First-principles data

Formula  Space group  System  Theory  Remark  Result
Tb3FeB7  Cmcm  -  r2SCAN meta-GGA  -  Tb 5d PDOS at E_F (states/eV/Tb atom) 0.33; Fe 3d PDOS at E_F (states/eV/Fe atom) 0.41; B 2p PDOS at E_F (states/eV/B atom) 0.068
AgScO2  P6_3/mmc, no. 194  -  r2SCAN meta-GGA  -  Pugh's ductility index (B/G) 3.46; v_l 5.83 km s⁻¹; transverse wave speed c_T 2.66 km s⁻¹; mean acoustic wave velocity 3.00 km s⁻¹; Debye temperature T_D 373 K; glass limit of κ_lat 1.1 W m-1 K-1
RbK2AsCl6  R3, no. 146  -  r2SCAN+rVV10  -  formation energy -1.70 eV atom⁻¹
BaPdPt2In4  R-3m, no. 166  -  r2SCAN meta-GGA  -  avg. Bader vol. (Ba) 30.5 Å³; avg. Bader vol. (Pd) 17.7 Å³; avg. Bader vol. (Pt) 26.3 Å³; avg. Bader vol. (In) 21.6 Å³
rock-salt YAs  Fm-3m  -  r2SCAN+SOC  The undoped crystal's own electrons and holes change the coefficient by 10 μV/K or more up to 10²⁰ per cm³ at 300 K, up to 10²⁰ at 600 K and up to 10²¹ at 900 K, and the second set's often at heavier doping and lower temperature too. Those values, of which some even have their sign reversed, hang on the overlap, and on giving electrons and holes the same relaxation time. r2SCAN can close a real gap. HSE06 gives these bands no gap  n_i at 300 K 2.5e+20 cm^-3; n_i at 600 K 2.7e+20 cm^-3; n_i at 900 K 3e+20 cm^-3
Mn4Zn5  I4/mmm, no. 139  -  r2SCAN meta-GGA  -  main component V_zz of the EFG tensor at Mn 1.47 ×10²¹ V/m²; quadrupole asymmetry parameter for manganese 0.37; Mn NQCC (absolute value) 11.8 MHz; highest-frequency Mn NQR line 3.44 MHz
Rb3Sc2PuSe6  C2/m, no. 12  -  r2SCAN+rVV10  -  shortest Sc–Se bond length 2.75 Å; shortest Pu–Se bond length 2.90 Å; shortest Rb–Se bond length 3.31 Å
Eu2PdSi3  P6/mmm, no. 191  -  r2SCAN meta-GGA  -  avg. Bader vol. (Eu) 19.5 Å³; avg. Bader vol. (Pd) 24.2 Å³; avg. Bader vol. (Si) 21.7 Å³
NpAsTe  P4/nmm, no. 129  -  DFT (PBEsol)  -  DOS within ~0.2 eV of E_F 2.624 states/eV per atom; degree of spin polarisation around E_F 92.37 %; largest atomic spin magnetic moment 3.402 μ_B
CsLiZnTe2  I-4m2, no. 119  -  rSCAN  -  calculated energy gap 1.97 eV
Ag2Bi  Fd-3m, no. 227  -  r2SCAN meta-GGA  -  free-carrier plasma frequency 5.43 eV; v_F,rms 9.09 ×10⁵ m/s; product of resistivity and mean free path 16.0 ×10⁻¹⁶ Ω m²
CuAs2F8  C2/m  -  HSE06 hybrid DFT  -  maximum magnitude of the atomic-sphere moment μ(Cu) 0.79 μ_B
GdMgNi4  F-43m  155Gd Mössbauer spectrum  r2SCAN meta-GGA  -  Gd IS (vs. SmPd3 source) 0.18 mm/s; quadrupolar coupling constant at the Gd nucleus 0.00 mm/s
AgTi3Se6  R-3, no. 148  -  r2SCAN meta-GGA  -  density of states at the Fermi level 0.45 per eV per atom
RbTl2TmI6  R3, no. 146  -  r2SCAN+rVV10  -  formation energy -1.23 eV atom⁻¹
Zr5C4  R-3m, no. 166  -  r2SCAN meta-GGA  -  formation energy -0.91 eV atom⁻¹
BaLaCuO4  I4mm, no. 107  -  r2SCAN shifted to the HSE06 gap  -  long-wavelength limit of the optical refractive index n_∞ 2.76; optical dielectric constant 7.60; real refractive index (589 nm) 4.03; birefringence Δn at long wavelengths 0.243; double refraction for 589 nm light 1.273; direct-transition absorption onset at α = 1 × 10⁴ cm⁻¹ 1.93 eV
Te5Se  P2/c, no. 13  temperature: 300, bands: hse06, carriers: holes, doping: 19  perturbation theory (r2SCAN)  -  ε_∞ (AMSET input) 12.3
Ti4Nb2SnB10S2  P-6m2  -  r2SCAN meta-GGA  -  crystallographic density D_x 5.33 g/cc; cohesion energy 6.40 eV atom⁻¹; Fermi-level density of states 0.256 per eV per atom
SrPb2SnTe4  P4/mmm, no. 123  +2.25% shear strain between [110] and [001]  HSE06 hybrid DFT  -  calculated direct gap E_g,dir 1.207 eV; orientationally averaged effective hole mass (harmonic average) 0.177 mₑ
KZnBP2O8  C2/c, no. 15  -  r2SCAN meta-GGA  -  shortest B–O bond length 1.45 Å; shortest P–O bond length 1.51 Å; shortest Zn–O bond length 1.92 Å; shortest K–O bond length 2.76 Å
Ca2RhO3  Immm, no. 71  -  r2SCAN meta-GGA  -  main component V_zz of the EFG tensor at Ca 1.58 ×10²¹ V/m²; quadrupole asymmetry parameter for calcium 0.42; Ca NQCC (absolute value) 1.56 MHz; highest-frequency Ca NQR line 0.327 MHz; main component V_zz of the EFG tensor at Rh 4.69 ×10²¹ V/m²; quadrupole asymmetry parameter for rhodium 0.92
half-Heusler TiNiSb(1 1 0) slab  -  10.4 Å film  HSE06 hybrid DFT  doubtful: it includes the strain energy of another functional's geometry  specific surface energy 1.20 J m⁻²
Mg5NiAg6  Immm  -  r2SCAN meta-GGA  -  formation energy -0.12 eV atom⁻¹